Simulation summary

Al3In2MgY3La3 in Imm2 was studied in r2SCAN, where its average nearest-neighbor distance around Mg (CN = 8) equals 3.297 angstrom.